Simulation summary

PBE+D3(BJ) predicts that W3MoSe8 in Imm2 (-0.5% biaxial strain in the (001) plane) has a first-shell W bond distance (max.) of 2.537 angstrom and an ε⊥ (normal to the (001) plane) of 0.131 %.